Calculated properties

| formula | space group | method | result |
|---|---|---|---|
| AlBN2 | Imm2 | r²SCAN+D3(BJ) | conventional cell volume (32 atoms) 304.7 Å³ |
| K3Sm3ThSe8 | R-3m | r²SCAN+rVV10 | cell volume (hexagonal axes, 45 atoms) 1430 Å³; volume per atom 31.78 Å³ |
| Cu5S4Te | I-4 | LDA | volume of the conventional unit cell (20 atoms) 353.1 Å³ |
| ThBrF3 | Pnma | r²SCAN+rVV10 | unit cell volume (Z = 4) 332.0 Å³ |
| Ga2NP | R3m | BLYP | unit cell volume (hexagonal axes, 12 atoms) 207.1 Å³; volume per atom 17.26 Å³ |
| AgGaSeTe | I2_12_12_1 | PET-OMat-S (machine-learned potential) | cell volume (16 atoms) 459.3 Å³ |
| ZrPt | Cmcm | r²SCAN+rVV10 | unit-cell volume (Z = 4) 151.6 Å³; volume per atom 18.95 Å³ |
| LiMnAlF6 | R3 | PBE | unit cell volume (hexagonal axes, 54 atoms) 626.4 Å³ |